Calculated properties

| Crystal | Space group | Method | Remark | Result |
|---|---|---|---|---|
| Ni₃GeS₅ | #63 | r2SCAN+rVV10 | - | unit cell volume 639.7 Å³; number of formula units Z 4 |
| CaAg₅In₂ | #71 | r²SCAN | - | unit cell volume (Z = 2) 347.8 Å³ |
| Zn₃Cu | #194 | PET-MAD-S 1.6 (machine-learned potential) | - | unit cell volume 104.3 Å³; number of atoms in the cell 8 |
| BaIBr | #62 | r²SCAN | - | unit cell volume 455.4 Å³; number of formula units Z 4; volume per atom 37.95 Å³ |
| TiSiC₂ | #156 | GGA-PBE | - | unit cell volume (Z = 3) 141.7 Å³ |
| KNiPO₄ | #33 | r2SCAN+U | - | unit cell volume 392.8 Å³; number of atoms in the cell 28; volume per atom 14.03 Å³ |
| Sn₃O₂ | #20 | r2SCAN+rVV10 | - | unit cell volume 3437 Å³; number of atoms in the cell 160 |
| HgCd2Te3 | Imm2 | r²SCAN | - | unit cell volume 424.3 Å³; number of formula units Z 2 |
| VAu | #11 | r²SCAN | - | unit cell volume 62.05 Å³; number of atoms in the cell 4; volume per atom 15.51 Å³ |
| TiAg₃S₄ | #215 | GGA-PBEsol | - | unit cell volume 206.9 Å³; number of formula units Z 1 |
| rhombohedral CrBr₃ | - | rev-vdW-DF2 | - | unit cell volume (hexagonal axes, Z = 6) 633.6 Å³ |
| Cd₅S₃Te₂ | #119 | r²SCAN | - | unit cell volume (20 atoms) 579.9 Å³ |
| NaCl-type ScAs | - | GGA-PBE | - | unit cell volume 164.8 Å³; number of formula units Z 4 |
| VRhGe | #129 | r²SCAN | - | unit cell volume 84.96 Å³; number of formula units Z 2; volume per atom 14.16 Å³ |
| AuSnBi | #216 | GGA-PBEsol | - | unit cell volume (12 atoms) 318.0 Å³ |
| Sc₂Zr₃N₄ | #164 | GGA-PBEsol | - | unit cell volume 115.4 Å³; number of atoms in the cell 9 |
| TiW₈ | #139 | r²SCAN | - | unit cell volume 284.9 Å³; number of atoms in the cell 18; volume per atom 15.83 Å³ |
| SnP₂Se₆ | #146 | r2SCAN+rVV10 | - | unit cell volume (hexagonal axes, 27 atoms) 703.1 Å³; volume per atom 26.04 Å³ |
| Mg₃Pt₄Ga | #123 | rMS-RPBEl | - | unit cell volume 123.2 Å³; number of atoms in the cell 8; volume per atom 15.40 Å³ |
| Co₂V₂O₇ | #15 | r2SCAN+U | - | unit cell volume (44 atoms) 591.4 Å³; volume per atom 13.44 Å³ |
| CrTiO(PO₄) | #15 | r²SCAN | - | unit cell volume (32 atoms) 363.2 Å³ |
| Zn₂MoO₄ | #15 | r²SCAN | - | unit cell volume (Z = 4) 371.9 Å³ |
| AlP | #166 | rVV10 | - | unit cell volume (hexagonal axes, 12 atoms) 260.2 Å³; volume per atom 21.68 Å³ |
| NbTeSe | #8 | HSE06+D3(BJ) | doubtful: this method may have relaxed the cell to another structure than the given one | unit cell volume (18 atoms) 406.0 Å³ |